Simulation summary

Q: What does r2SCAN meta-GGA give for Li2C2 (space group Immm)?
A: The Li RMS displacement per axis at 298 K is 0.120 angstrom and the C RMS displacement per axis at 298 K is 0.107 angstrom.